Simulation summary

When orthorhombic Cs2Te3Zr [Cmcm] is calculated with PBE, the volume of the unit cell is 1124 Å³, the number of atoms in the cell is 24 and the volume per atom is 46.82 Å³.
When orthorhombic CaCd2O3 [Imm2] is calculated with r²SCAN+rVV10, the volume of the unit cell (Z = 2) is 197.8 Å³.
When orthorhombic PdPtRhY [Pmmm] is calculated with HSE06, the volume of the unit cell is 66.97 Å³ and the number of formula units Z is 1.
We ran HSE06 on WAu4 [R-3m] and found that its volume of the unit cell (hexagonal axes, Z = 3) is 255.3 Å³.
When monoclinic NiPd2RuSi4 [Pm] is calculated with PBEsol, the volume of the unit cell (Z = 1) is 107.9 Å³ and the volume per atom is 13.49 Å³.
When Sc3GaAl4N8 [Cm] is calculated with r2SCAN, the volume of the unit cell is 381.6 Å³, the number of formula units Z is 2 and the volume per atom is 11.92 Å³.
When ZrTa3Si2 [Fmm2] is calculated with HSE06, the volume of the unit cell (Z = 4) is 400.2 Å³ and the volume per atom is 16.67 Å³.
When orthorhombic CdMgO4Zn2 [Amm2] is calculated with PBEsol+U, the volume of the unit cell (16 atoms) is 216.0 Å³ and the volume per atom is 13.50 Å³.
We ran PET-OMat-S (machine-learned potential) on orthorhombic N3NbZr3 [Cmcm] and found that its volume of the unit cell (28 atoms) is 375.6 Å³.
When trigonal CaCu2MgP2 [P-3m1] is calculated with LDA, the volume of the unit cell (Z = 1) is 94.98 Å³.
We ran PBE on trigonal AlGaP2 [P3m1] and found that its volume of the unit cell is 333.9 Å³ and its number of formula units Z is 4.
When cubic BaPbPt [P213] is calculated with PBEsol, the volume of the unit cell is 374.5 Å³ and the number of atoms in the cell is 12.